Calculated properties

compound & symmetry & case & theory & result \\
\hline
Ca2GaSiC6 & R3m & - & DFT-r2SCAN & crystallographic density D$_{x}$ 2.97 g/cc; E$_{coh}$ per atom 5.97 eV atom⁻¹; density of states at the Fermi level 0.20 per eV per atom \\
MgMo2CH4 & P-3m1 & - & DFT-r2SCAN & volume 8.2 Å^3/atom \\
trigonal Li$_{3}$LaBi$_{2}$(0001) slab & #164 & - & r²SCAN+rVV10 & surface formation energy 0.57 J/m² \\
wurtzite germanium carbide & #186 & pressure: 4.5 GPa & DFT-HSE06 & computed band gap 3.30 eV \\